intermetallic Ru$_9$Co in P-6m2
functional: SevenNet-0 (machine-learned potential)
unit cell volume: 136.2 Å³
number of atoms in the cell: 10

tin scandium tantalum oxide (Sn$_2$ScTaO$_6$) in P4/mmm
functional: DFT-PBEsol
cell volume V (10 atoms): 131.5 Å³

nevskite (bismuth monoselenide)
functional: DFT (LDA)
unit cell volume: 339.2 Å³
number of atoms in the cell: 12

VSi$_4$C$_4$Sn in P3m1
functional: DFT-PBE
unit cell volume (10 atoms): 131.2 Å³
volume per atom: 13.12 Å³

BiAg$_2$SbSe$_4$ in P2/m
functional: MACE-MPA-0 (machine-learned potential)
unit cell volume: 198.9 Å³
number of atoms in the cell: 8

rhombohedral YOF in R-3m
functional: DFT-PBEsol
unit cell volume (hexagonal axes): 229.5 Å³
number of atoms in the cell: 18
volume per atom: 12.75 Å³

ScGaO3 in R-3
functional: DFT-PBE
unit cell volume (hexagonal axes): 330.7 Å³
number of atoms in the cell: 30

monoclinic lead(II) phosphate in C2/c
functional: DFT (r2SCAN)
conventional cell volume: 742.6 Å³
number of formula units Z: 4